Computed values

At the r2SCAN+D4 level, 1T-zirconium disulphide (P-3m1) shows a calculated isolated monolayer bandgap of 1.55 eV.
According to rev-vdW-DF2, Ta3Te2 (I4/mmm) has a calculated isolated monolayer bandgap of 0.00 eV.